Calculated properties

1. Cl6NaO2W2 (Imm2): r²SCAN+U+rVV10 average net Bader charge per Na atom 0.90 e, average net Bader charge per W atom 2.45 e, average net Bader charge per O atom -1.11 e, average net Bader charge per Cl atom -0.59 e
2. Al2B8Ba4Br3NaO18 (P42nm): r2SCAN average net Bader charge per Na atom 0.90 e, average net Bader charge per Ba atom 1.65 e, average net Bader charge per Al atom 2.58 e, average net Bader charge per B atom 2.42 e, average net Bader charge per O atom -1.65 e, average net Bader charge per Br atom -0.77 e